DFT results

Task: estimate the optB86b-vdW result for tetragonal Ca6La3SrBaK [#107].
Answer: average DOS within approximately ±0.4 eV of the Fermi level 1.525 states/eV per atom

Q: What does mBEEF give for L12 Pd3Fe [#221]?
A: The average DOS within approximately ±0.4 eV of the Fermi level is 0.753 states/eV per atom, the spin polarization ratio near the Fermi energy is -47.75 % and the largest single-site spin moment (m_max) is 3.514 μB.
In the lab, it shows an ordered moment of 2.73 μB (AuCu3 type, for Fe, literature value, atomic order possibly incomplete).

Q: What does optB86b-vdW give for Cr3Si-type PtTi3?
A: The average DOS within approximately ±0.4 eV of the Fermi level is 1.250 states/eV per atom.

Q: What does optB88-vdW give for Al3NPSb [Cm]?
A: The average DOS within approximately ±0.4 eV of the Fermi level is 0.136 states/eV per atom.

Task: estimate the r2SCAN result for Ta5VPt2 [P-4m2] (spins ferromagnetic).
Answer: average DOS within approximately ±0.4 eV of the Fermi level 0.827 states/eV per atom, spin polarization ratio near the Fermi energy 12.34 % and largest single-site spin moment (m_max) 1.162 μB

Q: What does LDA give for a freestanding sheet of RhNb2S6?
A: The average DOS within approximately ±0.4 eV of the Fermi level is 0.412 states/eV per atom.

Q: What does PBEsol give for Ta3VMn4Co8 [Pm-3m] (+1.5% biaxial strain in the (111) plane, other dimensions held)?
A: The average DOS within approximately ±0.4 eV of the Fermi level is 0.752 states/eV per atom, the spin polarization ratio near the Fermi energy is 28.03 %, the largest single-site spin moment (m_max) is 3.282 μB, the strain energy is 8.581 meV atom⁻¹ and the average in-plane stress (tensile positive) is 7.174 GPa.

Task: estimate the r²SCAN-L result for TiTa5Al2C4 [P3m1].
Answer: average DOS within approximately ±0.4 eV of the Fermi level 0.291 states/eV per atom

Task: estimate the r2SCAN result for GaAl5N3As3 [P1].
Answer: average DOS within approximately ±0.4 eV of the Fermi level 0.149 states/eV per atom

Q: What does r2SCAN give for orthorhombic Cu5Au [#59]?
A: The average DOS within approximately ±0.4 eV of the Fermi level is 0.303 states/eV per atom.

Q: What does HSE03+SOC give for Sc6AlGaO [I-4m2]?
A: The average DOS within approximately ±0.4 eV of the Fermi level is 0.867 states/eV per atom.

Q: What does LDA give for Mo2Se3S [P-1]?
A: The average DOS within approximately ±0.4 eV of the Fermi level is 0.333 states/eV per atom.